Co2IrAl4 in R-3m (lattice parameters set to Co2NiAl4 values) was studied in LAK, where its DOS near E_F (about ±0.2 eV) equals 0.561 states/eV per atom.

Within DFT (PBEsol), CoWAs2 in P63/mmc is found to have a DOS near E_F (about ±0.2 eV) of 0.511 states/eV per atom, a G_VRH of 105.9 GPa, an E_Hill of 270.4 GPa, an elastic tensor component C11 of 293.2 GPa, an elastic tensor component C12 of 135.0 GPa and an elastic tensor component C13 of 153.8 GPa.

Within r2SCAN meta-GGA, Co2Cu2Al in I4/mmm (remark: doubtful: it relaxed to a cell whose proportions differ from the given one's by over 8%) is found to have a DOS near E_F (about ±0.2 eV) of 0.316 states/eV per atom, a spin polarization P close to the Fermi level of 0.05 %, a G_VRH of 56.96 GPa, an E_Hill of 152.7 GPa, an elastic tensor component C11 of 231.5 GPa and an elastic tensor component C12 of 107.8 GPa.

Within DFT-LDA, RbRuS2 in C2/c (pressurized to 1.5 GPa) (remark: doubtful: the average over energy may be far from the value at the Fermi level itself, and can even change the other way) is found to have a DOS near E_F (about ±0.2 eV) of 0.613 states/eV per atom.